crystal	symmetry	system	theory	remark	result	expt.
NbRhSr$_{2}$O$_{6}$	R$\bar{3}$	-	r²SCAN	-	average volume per atom 12.5 Å^3/atom	-
ErI$_{3}$O$_{9}$	P2$_{1}$/c	-	r²SCAN	-	enthalpy of formation -1.07 eV per atom	ErI3O9 (phase not stated): formation enthalpy = -1.1 eV/atom (298 K)
Ni$_{2}$ZnCa$_{2}$	Immm	ε$_{biax}$ = +1.6% in the (100) plane	HSEsol	-	DOS within ~0.2 eV of E$_{F}$ 0.367 states/eV per atom; energy relative to the unstrained structure 2.263 meV/atom; avg. in-plane stress (+ = tension) 1.271 GPa	-
TaMg$_{2}$N$_{3}$	Cmc2$_{1}$	-	Boltzmann equation in the hybrid HSE06	-	coherence fraction κ$_{C}$/κ$_{L}$ at 300 K (HSE06, BTE) 0.48 %; lattice thermal conductivity anisotropy ratio κ$_{max}$/κ$_{min}$ at 300 K (BTE, HSE06) 1.19; HSE06 lattice thermal conductivity along the least conductive direction at 300 K 30.3 W/(m K); HSE06-BTE average phonon linewidth normalized by frequency at 300 K 0.64 %; average lattice thermal conductivity at 300 K from the Boltzmann transport equation (HSE06) 32.51 W/(m K)	-
SnGe$_{2}$S$_{6}$	C2/c	-	r2SCAN+rVV10 shifted to the HSE06 gap	-	direct absorption onset at α = 1 μm⁻¹ 2.92 eV; theoretical absorption edge offset above E$_{g}$ 0.10 eV; direct absorption onset at α = 10 μm⁻¹ 3.24 eV; absorption coefficient at 589 nm from direct transitions 0.00 per μm; maximum theoretical PV efficiency for a 0.5-micrometer-thick absorber (direct absorption only) 5.4 %	-
Au$_{2}$Ag$_{3}$Sr$_{3}$	Cmcm	-	r²SCAN	-	ε$_{2}$^inter(0.5 eV) 61; ε$_{2}$^inter(0.75 eV) 43; ε$_{2}$^inter(1 eV) 29; ε$_{2}$^inter(1.25 eV) 21; ε$_{2}$^inter(1.5 eV) 14; ε$_{2}$^inter(2 eV) 14	-
PdBa$_{2}$O$_{2}$F$_{2}$	I4/mmm	-	r2SCAN, with independent particles	-	film k at 365 nm 0.48; film RI at 365 nm 2.18	-
Tl$_{4}$I$_{3}$F	Immm	-	r2SCAN+rVV10	-	effective mass of electrons 0.28 m₀	-
AgLaBaTe$_{2}$S	Cmcm	temp. 300 K	r2SCAN+rVV10	-	median MFP of heat-carrying phonons 28 nm; median group velocity of heat-carrying phonons 1.8 km s⁻¹; median lifetime of heat-carrying phonons 16 ps	-
Ca$_{3}$Si$_{9}$B$_{36}$C	R3m	temp. 600 K	r²SCAN	-	lattice contribution to the thermal conductivity 15 W/(m K); κ$_{lat}$ without phonon-isotope scattering 15 W/(m K); lattice thermal conductivity at a grain size of 100 nm 6.9 W/(m K); phonon thermal diffusivity D$_{ph}$ 4.3 mm²/s; ρc_v 3.40 MJ/(m³ K); specific-heat-weighted anharmonic phonon linewidth in percent of frequency 0.82	-
CaAu4Sb	F-43m	-	r²SCAN	-	CIE L* 78; a* 2; CIELAB yellow-blue coordinate b* -3; metric chroma C*$_{ab}$ 3	-
(001) MnCu$_{4}$Se$_{4}$ surface	I$\bar{4}$2m	slab thickness = 5.6 Å	optPBE-vdW	-	workfunction 4.69 eV	-
Pt$_{6}$FeSc	P4/mmm	-	r²SCAN	-	bare plasma frequency ω$_{pl}$ 4.46 eV; rms electron group velocity at E$_{F}$ 4.28 ×10⁵ m/s; ρ$_{0λ}$ product 11.8 ×10⁻¹⁶ Ω m²; lowest free-carrier plasma energy 3.94 eV; highest plasma frequency ω$_{p}$ in any direction 4.69 eV; product of bulk resistivity and mean free path (ρ$_{0λ}$) along the optimal axis 10.9 ×10⁻¹⁶ Ω m²	-
CH$_{2}$ClI	Pna2$_{1}$	2 GPa	PET-MAD-S 1.6+D3(BJ) (machine-learned potential)	without LO-TO splitting	highest Γ-point phonon frequency 3205 cm-1	-
Ca$_{11}$Si$_{6}$C$_{6}$	P2$_{1}$/c	-	HSE	-	average volume per atom 21.7 Å^3/atom	-
amorphous Ge$_{0.5}$Te$_{0.3}$Se$_{0.2}$	-	-	r2SCAN+rVV10	a learned potential made the glass	harmonic c$_{V}$ at 500 K 0.272 J g⁻¹ K⁻¹; harmonic c$_{V}$ at 600 K 0.273 J g⁻¹ K⁻¹	-
Cd$_{2}$KCs$_{3}$Br$_{8}$	P$\bar{3}$m1	-	r2SCAN+rVV10	-	effective mass of electrons 0.42 m₀	-
TaHfSc$_{5}$N$_{8}$	Immm	-	r²SCAN	-	average volume per atom 12.0 Å^3/atom	-
IrCoTiSi	F$\bar{4}$3m	-	r²SCAN	-	⟨μ$_{spin}$(Co)⟩ including induced moments 1.99 Bohr magnetons	-
CaRbCO$_{3}$F	P$\bar{6}$m2	constrained to the RbSrCO$_{3}$F lattice	LDA	without LO-TO splitting	highest Γ-point phonon frequency 1460 cm-1	-
triclinic niobium trisulphide	-	-	r2SCAN+rVV10	-	Nb 4d orbital occupancy per atom 4.0; mean energy of the filled niobium 4d states measured from the valence band edge -3.41 eV; S 3p orbital occupancy per atom 4.3; mean energy of the filled sulfur 3p states measured from the valence band edge -4.22 eV	-
AuPt$_{5}$	P4/mmm	-	MS-B86bl	-	enthalpy of formation 0.03 eV per atom	-
Cc Ga2S3(010) on P3121 Te(10-10)	-	-	r2SCAN+rVV10	-	closest atomic contact across the interface 2.61 Å	-
amorphous In$_{0.54}$Sn$_{0.4}$Si$_{0.06}$O$_{1.73}$	-	-	r2SCAN+rVV10	a learned potential made the glass; this method failed its lab check; its conductivities tend to be low	Allen-Feldman thermal conductivity at 600 K 0.870 W/(m K)	-